{"compound": "AlB2-type ScB2", "space_group": "P6/mmm", "method": "SevenNet-0 (machine-learned potential)", "volume of the conventional unit cell [Å³]": 30.24, "number of formula units Z": 1}
{"compound": "tetragonal Ba1 Eu4 Y4", "space_group": "I4/mmm", "method": "r²SCAN", "cell volume V [Å³]": 699.2, "number of atoms in the cell": 18}
{"compound": "orthorhombic Al1 As1 Ga1 P1", "space_group": "I212121", "method": "GFN1-xTB (tight binding)", "unit-cell volume (16 atoms) [Å³]": 355.2, "volume per atom [Å³]": 22.20}
{"compound": "orthorhombic Cr2 V1 W1", "space_group": "Cmme", "method": "r²SCAN", "unit-cell volume [Å³]": 897.3, "number of atoms in the cell": 64}